Computed values

With PBEsol, we obtain for Ba6HfSn3O14 [Amm2] a cell volume of 735.2 Å³, a number of formula units Z of 2 and a volume per atom of 15.32 Å³. Calculations on HfPt2Au [P4/mmm] with MACE-MPA-0 (machine-learned potential) yield a conventional cell volume of 67.36 Å³ and a number of formula units Z of 1. Calculations on Hf1 Rh2 Zn1 [Fm-3m, cubic] with r²SCAN yield a unit cell volume (16 atoms) of 241.4 Å³. With MACE-MPA-0 (machine-learned potential), we obtain for Mg1 N1 Sc3 [Cmmm, orthorhombic] a cell volume of 374.4 Å³, a number of atoms in the cell of 20 and a volume per atom of 18.72 Å³.